## tetragonal PaCs2OCl5 in I4mm
r2SCAN shifted to the HSE06 gap with spin–orbit coupling results
photon energy at which the direct absorption coefficient reaches 1 μm⁻¹: 5.23 eV
computed absorption edge offset above Eg: 0.25 eV
photon energy at which the direct absorption coefficient reaches 10 μm⁻¹: 5.73 eV
direct contribution to the absorption coefficient at 589 nm: 0.00 per μm
limiting efficiency of a 0.5-micrometre-thick solar cell based on the direct absorption spectrum: 0.0 %

## AgGeF5 in C2/c
r2SCAN shifted to the HSE06 gap results
photon energy at which the direct absorption coefficient reaches 1 μm⁻¹: 5.02 eV
computed absorption edge offset above Eg: 0.65 eV
photon energy at which the direct absorption coefficient reaches 10 μm⁻¹: 7.88 eV
direct contribution to the absorption coefficient at 589 nm: 0.00 per μm
limiting efficiency of a 0.5-micrometre-thick solar cell based on the direct absorption spectrum: 0.0 %

## monoclinic BeI2O6 in C2/c
r2SCAN+rVV10 shifted to the HSE06 gap results
photon energy at which the direct absorption coefficient reaches 1 μm⁻¹: 4.95 eV
computed absorption edge offset above Eg: 0.00 eV
photon energy at which the direct absorption coefficient reaches 10 μm⁻¹: 5.43 eV
direct contribution to the absorption coefficient at 589 nm: 0.00 per μm
limiting efficiency of a 0.5-micrometre-thick solar cell based on the direct absorption spectrum: 0.0 %

## monoclinic Nb2SrFr2O7 in C2/m
r2SCAN shifted to the HSE06 gap results
photon energy at which the direct absorption coefficient reaches 1 μm⁻¹: 4.30 eV
computed absorption edge offset above Eg: 1.14 eV
photon energy at which the direct absorption coefficient reaches 10 μm⁻¹: 4.65 eV
direct contribution to the absorption coefficient at 589 nm: 0.00 per μm
limiting efficiency of a 0.5-micrometre-thick solar cell based on the direct absorption spectrum: 0.0 %

## trigonal BaCN2 in P3121
r2SCAN shifted to the HSE06 gap results
photon energy at which the direct absorption coefficient reaches 1 μm⁻¹: 4.34 eV
computed absorption edge offset above Eg: 0.09 eV
photon energy at which the direct absorption coefficient reaches 10 μm⁻¹: 4.71 eV
direct contribution to the absorption coefficient at 589 nm: 0.00 per μm
limiting efficiency of a 0.5-micrometre-thick solar cell based on the direct absorption spectrum: 0.0 %

## monoclinic MnCa2SrBr8 in P2/m
r2SCAN+U+rVV10 shifted to the HSE06 gap results
photon energy at which the direct absorption coefficient reaches 1 μm⁻¹: 5.39 eV
computed absorption edge offset above Eg: 0.24 eV
photon energy at which the direct absorption coefficient reaches 10 μm⁻¹: 5.71 eV
direct contribution to the absorption coefficient at 589 nm: 0.00 per μm
limiting efficiency of a 0.5-micrometre-thick solar cell based on the direct absorption spectrum: 0.0 %

## trigonal Mn2PbRb3F9 in P-3m1
r2SCAN+U shifted to the HSE06 gap results
photon energy at which the direct absorption coefficient reaches 1 μm⁻¹: 5.22 eV
computed absorption edge offset above Eg: 0.17 eV
photon energy at which the direct absorption coefficient reaches 10 μm⁻¹: 5.24 eV
direct contribution to the absorption coefficient at 589 nm: 0.00 per μm
limiting efficiency of a 0.5-micrometre-thick solar cell based on the direct absorption spectrum: 0.0 %

## tetragonal Mn2Fr3Br7 in I4/mmm
r2SCAN+U+rVV10 shifted to the HSE06 gap results
photon energy at which the direct absorption coefficient reaches 1 μm⁻¹: 4.67 eV
computed absorption edge offset above Eg: 0.34 eV
photon energy at which the direct absorption coefficient reaches 10 μm⁻¹: 5.08 eV
direct contribution to the absorption coefficient at 589 nm: 0.00 per μm
limiting efficiency of a 0.5-micrometre-thick solar cell based on the direct absorption spectrum: 0.0 %

## tetragonal TaTlRb2Se4 in I-42m
r2SCAN+rVV10 shifted to the HSE06 gap results
photon energy at which the direct absorption coefficient reaches 1 μm⁻¹: 3.11 eV
computed absorption edge offset above Eg: 0.20 eV
photon energy at which the direct absorption coefficient reaches 10 μm⁻¹: 3.36 eV
direct contribution to the absorption coefficient at 589 nm: 0.00 per μm
limiting efficiency of a 0.5-micrometre-thick solar cell based on the direct absorption spectrum: 3.1 %

## tetragonal Li2CsTeCl in I4mm
r2SCAN+rVV10 shifted to the HSE06 gap results
photon energy at which the direct absorption coefficient reaches 1 μm⁻¹: 3.67 eV
computed absorption edge offset above Eg: 0.20 eV
photon energy at which the direct absorption coefficient reaches 10 μm⁻¹: 4.31 eV
direct contribution to the absorption coefficient at 589 nm: 0.00 per μm
limiting efficiency of a 0.5-micrometre-thick solar cell based on the direct absorption spectrum: 0.7 %

## cotunnite-type CaF2
r2SCAN shifted to the HSE06 gap results
photon energy at which the direct absorption coefficient reaches 1 μm⁻¹: 10.06 eV
computed absorption edge offset above Eg: 0.04 eV
photon energy at which the direct absorption coefficient reaches 10 μm⁻¹: 10.55 eV
direct contribution to the absorption coefficient at 589 nm: 0.00 per μm
limiting efficiency of a 0.5-micrometre-thick solar cell based on the direct absorption spectrum: 0.0 %

## orthorhombic InPS4 in C2221
r2SCAN+rVV10 shifted to the HSE06 gap results
photon energy at which the direct absorption coefficient reaches 1 μm⁻¹: 3.14 eV
computed absorption edge offset above Eg: 0.15 eV
photon energy at which the direct absorption coefficient reaches 10 μm⁻¹: 3.53 eV
direct contribution to the absorption coefficient at 589 nm: 0.00 per μm
limiting efficiency of a 0.5-micrometre-thick solar cell based on the direct absorption spectrum: 3.3 %

## Li6Cr2O7 in P-1
r2SCAN+U shifted to the HSE06 gap results
photon energy at which the direct absorption coefficient reaches 1 μm⁻¹: 2.78 eV
computed absorption edge offset above Eg: 0.10 eV
photon energy at which the direct absorption coefficient reaches 10 μm⁻¹: 2.89 eV
direct contribution to the absorption coefficient at 589 nm: 0.00 per μm
limiting efficiency of a 0.5-micrometre-thick solar cell based on the direct absorption spectrum: 6.3 %

## orthorhombic C7H3NO4Zn in Pna21
r2SCAN+rVV10 shifted to the HSE06 gap results
photon energy at which the direct absorption coefficient reaches 1 μm⁻¹: 4.64 eV
computed absorption edge offset above Eg: 0.00 eV
photon energy at which the direct absorption coefficient reaches 10 μm⁻¹: 5.00 eV
direct contribution to the absorption coefficient at 589 nm: 0.00 per μm
limiting efficiency of a 0.5-micrometre-thick solar cell based on the direct absorption spectrum: 0.0 %

## rhombohedral ZrIn2CaO6 in R3
r2SCAN shifted to the HSE06 gap results
photon energy at which the direct absorption coefficient reaches 1 μm⁻¹: 4.42 eV
computed absorption edge offset above Eg: 0.15 eV
photon energy at which the direct absorption coefficient reaches 10 μm⁻¹: 5.12 eV
direct contribution to the absorption coefficient at 589 nm: 0.00 per μm
limiting efficiency of a 0.5-micrometre-thick solar cell based on the direct absorption spectrum: 0.0 %

## triclinic C5H4CdN10 in P-1
r2SCAN+rVV10 shifted to the HSE06 gap results
photon energy at which the direct absorption coefficient reaches 1 μm⁻¹: 3.68 eV
computed absorption edge offset above Eg: 0.06 eV
photon energy at which the direct absorption coefficient reaches 10 μm⁻¹: 4.78 eV
direct contribution to the absorption coefficient at 589 nm: 0.00 per μm
limiting efficiency of a 0.5-micrometre-thick solar cell based on the direct absorption spectrum: 0.5 %